CaLaThB3N6 in P-1 was studied in G0W0 with the Bethe-Salpeter equation (from r²SCAN), where its lowest direct exciton energy (G0W0+BSE) equals 3.45 eV.